* orthorhombic CGeMn2Sc (No. 63): DFT (r2SCAN) (remark: metallic, and in good metals electrons carry most of the heat) B/G ratio 1.78, longitudinal sound velocity 5.70 km/s, shear wave velocity 3.23 km/s, average sound speed v_avg 3.59 km/s, characteristic Debye temperature Θ 446 K, theoretical minimum κL 1.2 W/(m K)
* film of SrO2 (001) [I4/mmm] on ZrO2 (001) [P4_2/nmc]: r2SCAN+rVV10 work of interfacial separation 1.14 J/m^2, smallest cross-interface atomic separation 2.37 Å, dipole potential step across the interface -2.51 eV
* tetragonal BaBiCs (No. 129), 3 GPa: SevenNet-l3i5 (machine-learned potential) elastic tensor component C11 18.54 GPa, elastic tensor component C12 8.00 GPa, elastic tensor component C13 14.25 GPa, elastic tensor component C33 41.25 GPa, elastic tensor component C44 -2.90 GPa
* tetragonal CuGa8Mg2 (No. 123): DFT (r2SCAN) formation enthalpy 0.0 eV per atom
* A15 V3Pt (Pm-3n), Fe substituting for Pt, 1 in 8: DFT-PBEsol ΔE_sub 0.8 eV
* tetragonal F6KPdRb2 (No. 87): DFT (r2SCAN) convex hull distance ΔE_hull 0.0 meV per atom, energy of cohesion 3.64 eV per atom, volumetric mass density 3.99 g/cc; vs experiment: F6KPdRb2 (tetragonal, I4/mmm): density = 4.05 g/cm³ (298 K)
* BiTh2N2 (I4/mmm): DFT (r2SCAN) total DOS at the Fermi energy calculated with SOC 0.18 per eV per atom
* rhombohedral Ge7Ir3Sc (No. 167): DFT (r2SCAN) real permittivity ε′ at 633 nm 16, imaginary relative permittivity (2nk) at 633 nm 25
* rhombohedral Cl8HgLi3Na3 (No. 166): DFT (r2SCAN) convex hull distance ΔE_hull 19 meV per atom, energy of cohesion 3.06 eV per atom, volumetric mass density 3.02 g/cc, formation energy per atom including spin-orbit coupling -1.805 eV per atom
* tetragonal InNaTe2 (No. 140): r2SCAN+rVV10 average frequency weighted by the Na partial VDOS 86 cm-1, average frequency weighted by the In partial VDOS 115 cm-1, average frequency weighted by the Te partial VDOS 91 cm-1
* rhombohedral ordered Sn0.4Si0.1Ge0.5 (No. 160), 2 GPa: GFN1-xTB (tight binding) average volume per atom 27 Å³/atom
* tetragonal AlNbO6Sr2 (No. 123): DFT (r2SCAN) (remark: doubtful) electron band mass 0.43 m_e
* BaCaAu3 (Cmcm): DFT (r2SCAN) Fermi-level DOS projected onto Ba 5d orbitals (per eV per Ba atom) 0.54, Fermi-level DOS projected onto Ca 3d orbitals (per eV per Ca atom) 0.36, Fermi-level DOS projected onto Au 5d orbitals (per eV per Au atom) 0.039
* tetragonal AgCu2Pd (No. 123): DFT (r2SCAN) unscreened Drude plasma frequency ħω_p 6.98 eV, minimum principal-axis bare plasma energy ħω_p,min 6.71 eV, −ε1/ε2 at 633 nm 0.64, solar absorptance at zero transmittance 31 %, T_lum (film thickness 10 nm) 31 %, spectral width of the hyperbolic regime 0.00 eV
* tetragonal BCu2GaSe4 (No. 82): r2SCAN+SOC a-axis Seebeck coefficient αa (undoped, T = 900 K) -506 μV/K, undoped thermopower at 900 K with ∇T along c -466 μV/K
* monoclinic Ag2HgSe2 (No. 14): r2SCAN+rVV10 with the gap of HSE06, with independent particles optical constant k of the film at 248 nm 2.08, refractive index n of the film at 248 nm 2.35
* orthorhombic Al2Ca2Cu (No. 71): DFT (r2SCAN) EFG tensor eigenvalue Vzz for Ca 1.07 ×10²¹ V/m², quadrupole asymmetry parameter for calcium 0.99, absolute value of the nuclear quadrupole coupling constant of calcium 1.05 MHz, highest NQR transition frequency for Ca 0.202 MHz, EFG tensor eigenvalue Vzz for Cu 2.03 ×10²¹ V/m², quadrupole asymmetry parameter for copper 0.83
* monoclinic PSe2TeY4 (No. 10): r2SCAN+rVV10 CIELAB lightness L* 55, redness (a*) 24, color parameter b* 7, colour coordinate C* (CIELAB) 25
* Ti2CrIr2AuAl2 (P-4m2): DFT (r2SCAN) interband ε2 at 0.5 eV 48, interband ε2 at 0.75 eV 38, interband ε2 at 1 eV 29, interband ε2 at 1.25 eV 22, interband ε2 at 1.5 eV 19, interband ε2 at 2 eV 21
* TaBe3 (R-3m): DFT (r2SCAN) Fermi-level DOS projected onto Ta 5d orbitals (per eV per Ta atom) 0.59
* orthorhombic S2Si (No. 72), neutral V_S, S-rich chemical potentials: r2SCAN+rVV10 unrelaxed defect formation energy 3.43 eV, change in total magnetic moment 0.0 Bohr magnetons
* orthorhombic Dy3O7Ta (No. 20): DFT (r2SCAN) static dielectric constant 22
* tetragonal AmAtF (No. 129): hybrid DFT (HSE06) calculated smallest direct band-gap energy Eg,dir 2.02 eV
* Li2ZrN2 (P-3m1): r2SCAN, from the elastic constants compressional wave speed in the polycrystal 8.36 km/s, polycrystalline transverse sound velocity 5.28 km/s, Debye characteristic temperature from elastic data 793 K
* monoclinic FeMoO4 (No. 5): hybrid DFT (HSE06) calculated Eg 1.5 eV
* film of NaF (100) [Fm-3m] on MoSe2 (0001) [P6_3/mmc]: r2SCAN+rVV10 work of interfacial separation 0.245 J/m^2, smallest cross-interface atomic separation 3.15 Å, dipole potential step across the interface -0.112 eV
* cubic In4ScY3 (No. 229), constrained to the Y3ScAl4 lattice: hybrid DFT (HSE06) calculated Eg 0.0 eV
* monoclinic CoInNbS3 (No. 11): DFT (r2SCAN) unscreened plasma frequency 0.40 eV, rms Fermi velocity ⟨v_F²⟩^(1/2) 1.18 ×10⁵ m/s, bulk resistivity × electron mean free path 404 ×10⁻¹⁶ Ω m², lowest plasma frequency ωp 0.27 eV, maximum plasma frequency 0.50 eV, ρ0λ along the best axis 266 ×10⁻¹⁶ Ω m²
* orthorhombic Ag4GaSn (No. 74): DFT (r2SCAN) absorption cross section per unit volume of a small sphere in water from 400 to 700 nm 13 μm²/μm³, absorption cross section per unit volume of a small sphere in water from 700 to 1350 nm 3.6 μm²/μm³
* cubic ordered In0.125Ga0.875Sb (No. 216): r2SCAN+rVV10 B/G ratio 1.67, longitudinal sound velocity 4.17 km/s, shear wave velocity 2.41 km/s, average sound speed v_avg 2.67 km/s, characteristic Debye temperature Θ 258 K, theoretical minimum κL 0.53 W/(m K)
* SrCu3Ga (Imma): DFT (r2SCAN) formation enthalpy -0.2 eV per atom
* Cs4OF (C2/m): r2SCAN+rVV10 convex hull distance ΔE_hull 0.0 meV per atom, energy of cohesion 2.73 eV per atom, volumetric mass density 3.50 g/cc